Simulation summary

r²SCAN run on ZrMnIr in Imma, (121) surface finished: surface energy = 2.24 J m⁻²
r²SCAN run on Ca2AgAl in P4/mmm finished: abs. cross section per particle volume (small sphere in water, 400–700 nm) = 32 μm²/μm³, abs. cross section per particle volume (small sphere in water, 700–1350 nm) = 6.3 μm²/μm³